Simulation summary

With r2SCAN, we obtain for Li [Im-3m] a volume of the unit cell (2 atoms) of 42.17 Å³.
Calculations on ClO2 [Pbca] with r²SCAN+rVV10 yield a volume of the conventional unit cell of 362.9 Å³ and a number of formula units Z of 8.